Simulation summary

MgRu2Sn in P4/mmm | DFT (r2SCAN) | Ru local moment 0.20 μB
Th3P4-type Ce<sub>3</sub>S<sub>4</sub> | DFT (r2SCAN) | Ce local moment 1.16 μB